First-principles data

Sr5Cr4O9 (space group No. 65) was studied in r2SCAN meta-GGA, where its magnetic moment equals 0.00 μ_B/atom.
BaLaO(BO3) (space group P-6m2) was studied in HSE06, on the structure from r2SCAN, where its ε_∞ (HSE06) equals 3.29.